Calculated properties

According to r2SCAN, orthorhombic Ba2CaPd3O6 [Fmmm, orthorhombic] has a cell volume (96 atoms) of 1510 Å³ and a volume per atom of 15.73 Å³.
At the HSE06 level, AgAlS2 [P-4m2] shows a cell volume of 85.40 Å³ and a number of atoms in the cell of 4.
At the PBE level, monoclinic Ag2Cu3NiSn2 [Pm, monoclinic] shows a cell volume (Z = 1) of 126.9 Å³ and a volume per atom of 15.86 Å³.
At the MACE-MPA-0+D3(BJ) (machine-learned potential) level, trigonal InGa5N6 [P3m1, trigonal] shows a cell volume of 144.6 Å³ and a number of atoms in the cell of 12.